Calculations on RhNi3 in C2/m, #12 with r²SCAN yield an absorptive part of the interband relative permittivity at 3 eV of 12 and an absorptive part of the interband relative permittivity at 5 eV of 4.7.

Calculations on AuPt2La2 in P4/mbm, #127 with r²SCAN yield an absorptive part of the interband relative permittivity at 3 eV of 13 and an absorptive part of the interband relative permittivity at 5 eV of 8.0.

With r²SCAN, we obtain for TlSc2P in R-3m, #166 an absorptive part of the interband relative permittivity at 3 eV of 14 and an absorptive part of the interband relative permittivity at 5 eV of 5.6.

With r²SCAN, we obtain for Ba2Zn3Al5 in P-4m2 an absorptive part of the interband relative permittivity at 3 eV of 17 and an absorptive part of the interband relative permittivity at 5 eV of 4.4.